{"compound": "SnMg2O4", "space_group": "P-3m1, trigonal", "method": "SevenNet-l3i5+D3(BJ) (machine-learned potential)", "cell volume [Å³]": 169.7, "number of atoms in the cell": 14}
{"compound": "Au2K", "space_group": "P6/mmm, hexagonal", "method": "r2SCAN meta-GGA", "cell volume [Å³]": 83.76, "number of atoms in the cell": 3, "volume per atom [Å³]": 27.92}